SnGe3S4 (Pm) by r2SCAN+rVV10 → energy above the convex hull 27 meV per atom, cohesion energy 3.83 eV atom⁻¹, D_calc 4.40 g/cm3, heat of formation with spin-orbit effects included -0.327 eV atom⁻¹
Ca2AgPaS5 (Cmc21, no. 36) by r2SCAN+rVV10 → energy above the convex hull 58 meV per atom, cohesion energy 5.08 eV atom⁻¹, D_calc 4.28 g/cm3, heat of formation with spin-orbit effects included -1.771 eV atom⁻¹
NaSr2IO6 (P21/c, no. 14) by r2SCAN → energy above the convex hull 0.0 meV per atom, cohesion energy 4.28 eV atom⁻¹, D_calc 5.14 g/cm3, heat of formation with spin-orbit effects included -1.978 eV atom⁻¹
NiFe3Cr2(PO4)6 (P1, no. 1) by r2SCAN+U → energy above the convex hull 75 meV per atom, D_calc 3.56 g/cm3
EuUI6 (C2/c, no. 15) by r2SCAN+rVV10 → energy above the convex hull 0.0 meV per atom, cohesion energy 3.52 eV atom⁻¹, D_calc 5.30 g/cm3, heat of formation with spin-orbit effects included -1.367 eV atom⁻¹
C6H7BrClN (P-1, no. 2) by r2SCAN+rVV10 → energy above the convex hull 166 meV per atom, cohesion energy 4.57 eV atom⁻¹, D_calc 1.91 g/cm3
Cu2CdGeSe3S (Cm, no. 8) by r2SCAN → energy above the convex hull 9 meV per atom, cohesion energy 3.35 eV atom⁻¹, D_calc 5.43 g/cm3
CsV(PO4)2 (C2/m, no. 12) by r2SCAN → energy above the convex hull 43 meV per atom, cohesion energy 5.32 eV atom⁻¹, D_calc 3.35 g/cm3
Tutton salt K2Co(SO4)2·6H2O by r2SCAN+U → energy above the convex hull 0.0 meV per atom, D_calc 2.23 g/cm3; vs experiment: density 2.218 g/cm³
K2NiCl2F2 (C2/m) by r2SCAN+U → energy above the convex hull 57 meV per atom, D_calc 2.88 g/cm3
KLi2AsS4 (I-42m, no. 121) by r2SCAN → energy above the convex hull 0.0 meV per atom, cohesion energy 3.34 eV atom⁻¹, D_calc 2.37 g/cm3
AgPbF6 (P-1, no. 2) by r2SCAN → energy above the convex hull 2 meV per atom, cohesion energy 3.15 eV atom⁻¹, D_calc 5.81 g/cm3, heat of formation with spin-orbit effects included -1.747 eV atom⁻¹
bismuth ferrite (C2/c, no. 15) by r2SCAN+U → energy above the convex hull 14 meV per atom, D_calc 8.36 g/cm3, heat of formation with spin-orbit effects included -1.432 eV atom⁻¹; vs experiment: BiFeO3 (R3c): density 8.31 g/cm³ (polycrystal, pycnometer)
RhS2O6F2 (P-1, no. 2) by r2SCAN+rVV10 → energy above the convex hull 46 meV per atom, cohesion energy 4.17 eV atom⁻¹, D_calc 3.43 g/cm3
titanium dibromide (P-3m1, no. 164) by r2SCAN+U+rVV10 → energy above the convex hull 0.0 meV per atom, D_calc 4.23 g/cm3; vs experiment: density 4.66 g/cm³ (CdI2 type, X-ray diffraction)
CdScPuO6 (P-31c, no. 163) by r2SCAN → energy above the convex hull 53 meV per atom, cohesion energy 5.32 eV atom⁻¹, D_calc 6.85 g/cm3, heat of formation with spin-orbit effects included -2.569 eV atom⁻¹